DFT results

According to HSE06, MgPtO2 in C2/m has a magnetic moment of 0.00 μB/atom. At the PBEsol level, Co1 Li2 O2 S2 Sr2 in I4/mmm (+0.75% uniaxial strain along [001]) shows a magnetic moment of 0.21 μB/atom. According to r2SCAN, Na1 Pu1 S1 Se1 in R3m has a magnetic moment of 1.25 μB/atom. At the r²SCAN+U+rVV10 level, I6 K2 Mn1 Pb1 in R-3 shows a magnetic moment of 0.00 μB/atom. According to r²SCAN+rVV10, Ag2PbNpBr8 in P-1 has a magnetic moment of 0.25 μB/atom. At the optB88-vdW level, MgCr2O4 in Cmcm (remark: in its own antiferromagnetic order) shows a magnetic moment of 0.00 μB/atom. At the r2SCAN level, ordered NbSe0.5S0.5 in P-6m2 shows a magnetic moment of 0.00 μB/atom. At the r²SCAN+rVV10 level, wurtzite AlP in P6_3mc shows a magnetic moment of 0.00 μB/atom. At the r2SCAN level, Ba4 I3 Te2 in P-3m1 shows a magnetic moment of 0.00 μB/atom. At the r2SCAN level, Ag1 F6 In1 K1 in C2 shows a magnetic moment of 0.11 μB/atom. At the r2SCAN level, Pr3HfAs2F7 in R3m (remark: 4f moments left out) shows a magnetic moment of 0.00 μB/atom. At the r2SCAN level, Ca3 Sb4 Zn3 in I-43d shows a magnetic moment of 0.00 μB/atom. At the r2SCAN level, O1 Rb1 S2 V2 in P4/mmm shows a magnetic moment of 0.00 μB/atom. At the r2SCAN level, Pt11In5 in P2/m shows a magnetic moment of 0.00 μB/atom. At the r2SCAN level, Au2 Ba8 S1 in C2/m shows a magnetic moment of 0.16 μB/atom. According to r2SCAN, Mn1 Ni5 Rh1 Ta1 in Pmmm (+1.6% uniaxial strain along [010]) has a magnetic moment of 0.68 μB/atom.